Computed values

Q: What does PBEsol give for Cd3 Hg2 Mg1 Se2 Te4 (space group P1) (remark: doubtful: it relaxed to a cell whose proportions differ from the given one's by over 8%)?
A: The conduction-band effective mass is 0.04 m_e.

Q: What does r2SCAN give for NaCu3O2 (space group Ibam)?
A: The conduction-band effective mass is 1.40 m_e.

Task: estimate the PBEsol result for gallium niobate (space group Cmcm) (remark: doubtful).
Answer: conduction-band effective mass 0.78 m_e

Q: What does r2SCAN give for SrPdP2O7 (space group Imma)?
A: The conduction-band effective mass is 5.50 m_e.

Task: estimate the r2SCAN+U result for Na$_{2}$NiMn$_{2}$O$_{6}$ (sodium nickel manganese oxide) (space group C2/m).
Answer: conduction-band effective mass 3.00 m_e

Q: What does r2SCAN give for BaCr$_{2}$H$_{6}$ (barium chromium hydride) (space group Cmmm)?
A: The conduction-band effective mass is 1.10 m_e.

Q: What does r2SCAN+U give for Ba$_{2}$TaMoO$_{6}$ (barium tantalum molybdenum oxide) (space group Fm-3m)?
A: The conduction-band effective mass is 0.64 m_e.

Task: estimate the r2SCAN result for FrNaF$_{2}$ (francium sodium fluoride) (space group P4/nmm).
Answer: conduction-band effective mass 0.40 m_e

Task: estimate the r2SCAN result for NaAgTcF$_{6}$ (sodium silver technetium fluoride) (space group P-31c).
Answer: conduction-band effective mass 31.00 m_e

Task: estimate the r2SCAN result for Bi2 K1 Na1 O12 Ti4 (space group Amm2) (remark: doubtful).
Answer: conduction-band effective mass 0.99 m_e

Task: estimate the PBEsol result for CsRbAuCl (cesium rubidium gold chloride) (space group F-43m).
Answer: conduction-band effective mass 0.44 m_e

Task: estimate the r2SCAN+D3(BJ) result for C$_{5}$H$_{4}$N$_{2}$O$_{3}$Se$_{2}$ (space group P-1) (at a pressure of 2 GPa).
Answer: conduction-band effective mass 1.71 m_e

Q: What does r2SCAN+rVV10 give for C22H44N2O4 (space group P-1)?
A: The conduction-band effective mass is 3.40 m_e.

Task: estimate the r2SCAN result for SrH2GeO2BrCl (space group Cm).
Answer: conduction-band effective mass 0.81 m_e

Task: estimate the MGGAC result for CaAl$_{2}$P$_{2}$ (calcium aluminum phosphide) (space group P6$_{3}$/mmc).
Answer: conduction-band effective mass 0.38 m_e

Task: estimate the r2SCAN result for C2 Ce1 Li1 N4 (space group P2$_{1}$/m).
Answer: conduction-band effective mass 47.00 m_e